{"compound": "Bi2Te2Se/magnesium thioaluminate van der Waals heterostructure", "method": "HSE06 with r2SCAN's spin-orbit shift", "calculated band gap Eg of the bottom layer [eV]": 3.02}
{"compound": "WTe2 on PtSTe", "method": "HSE06 with r2SCAN's spin-orbit shift", "calculated band gap Eg of the bottom layer [eV]": 1.23, "calculated band gap Eg of the top layer [eV]": 1.14}
{"compound": "PtTeS/hafnium diselenide van der Waals heterostructure", "method": "HSE06 with r2SCAN's spin-orbit shift", "calculated band gap Eg of the bottom layer [eV]": 1.13, "calculated band gap Eg of the top layer [eV]": 1.23}
{"compound": "MgAl2S4 on BiTeCl", "method": "HSE06 with r2SCAN's spin-orbit shift", "calculated band gap Eg of the bottom layer [eV]": 1.54, "calculated band gap Eg of the top layer [eV]": 3.02}